Simulation summary

Task: estimate the r²SCAN+rVV10 result for a film of Ir (111) on Ta<sub>2</sub>C (01−11) (remark: this method failed its lab check).
Answer: work of separation 4.96 J/m², work of adhesion (at most twice the metal's surface energy) 4.96 J/m² and contact angle 45 degrees

Task: estimate the PET-OMat-S (machine-learned potential) result for GaAl<sub>3</sub>PSb<sub>3</sub> (Cm, monoclinic).
Answer: lowest optical phonon at the zone centre (negative if imaginary) 46.86 cm⁻¹

Q: What does HSE06 give for Cs<sub>2</sub>PmUSe<sub>4</sub> (P2/m, monoclinic) (remark: 4f levels left out)?
A: The calculated band gap is 0.75 eV.

Task: estimate the TM result for Ti<sub>6</sub>In<sub>2</sub>N (P-3m1, trigonal).
Answer: calculated band gap 0.00 eV